With r2SCAN, we obtain for Mo3 V4 W4 (I4/mmm, #139) a unit-cell volume (Z = 2) of 325.8 Å³. With PBE, we obtain for As4 Ga5 Sb1 (Cm, #8) a cell volume (20 atoms) of 502.5 Å³. With PET-MAD-S 1.6 (machine-learned potential), we obtain for WMo2 (I4/mmm) a unit cell volume (6 atoms) of 95.26 Å³. With SOGGA11, we obtain for Co2 Rh1 Ti1 (P4/mmm, #123) a volume of the conventional unit cell of 51.23 Å³, a number of formula units Z of 1 and a volume per atom of 12.81 Å³.